DFT results

We ran r2SCAN+D3(BJ) on Sn₂Al₃RhSc₃ in P6̄2m, hexagonal and found that its cell volume is 172.0 Å³ and its number of atoms in the cell is 9.
We ran r2SCAN+rVV10 on AlPt₂Na in P4/mmm, tetragonal and found that its unit cell volume (4 atoms) is 63.64 Å³.
When Ga₈CrEu₂ in P4/mmm, tetragonal is calculated with PBE+U, the unit cell volume is 227.5 Å³ and the number of atoms in the cell is 11.
When SrAg5 in F-43m is calculated with r2SCAN+SOC, the cell volume V is 500.0 Å³ and the number of atoms in the cell is 24.
When Ga₂Ag₆Ca in P4/mmm, tetragonal is calculated with MACE-MPA-0 (machine-learned potential) (remark: doubtful: it relaxed to a cell whose proportions differ from the given one's by over 8%), the conventional cell volume is 179.9 Å³, the number of formula units Z is 1 and the volume per atom is 19.99 Å³.
When VSn₂Al₃Ca₃O₁₄ in P321, trigonal is calculated with r²SCAN, the conventional cell volume (23 atoms) is 286.5 Å³.
We ran B3LYP on antifluorite Li₂O and found that its volume of the conventional unit cell is 96.24 Å³ and its number of atoms in the cell is 12.
We ran r²SCAN on Hf2NbO6 in P-3m1 and found that its volume of the unit cell is 94.68 Å³ and its number of formula units Z is 1.
We ran r²SCAN on Sc₂Sr₂O₅ in Ima2, orthorhombic and found that its unit cell volume (Z = 4) is 536.0 Å³.
We ran PBEsol on tetragonal VIr and found that its volume of the unit cell (2 atoms) is 26.93 Å³.
We ran PBEsol on Zn₂Ag₂Au₃ in C2/m, monoclinic and found that its unit cell volume (14 atoms) is 224.6 Å³ and its volume per atom is 16.05 Å³.
When SnMo₃S₈ in Imm2, orthorhombic is calculated with rev-vdW-DF2, the unit cell volume is 461.3 Å³ and the number of formula units Z is 2.